Calculated properties

r2SCAN predicts that CoRh2Ga4 (space group R-3m, #166) has an E above hull of 53 meV atom⁻¹, an E_coh of 4.32 eV per atom, a total density of states (TDOS) at EF of 0.47 per eV per atom, a band-structure Sommerfeld coefficient γ_band of 7.84 mJ/(mol K²) and a ρ of 8.96 g cm⁻³. r2SCAN gives Sc4NiIn12 (space group Im-3m, #229) an E above hull of 62 meV atom⁻¹, an E_coh of 3.25 eV per atom, a total density of states (TDOS) at EF of 0.32 per eV per atom, a band-structure Sommerfeld coefficient γ_band of 12.9 mJ/(mol K²) and a ρ of 7.13 g cm⁻³.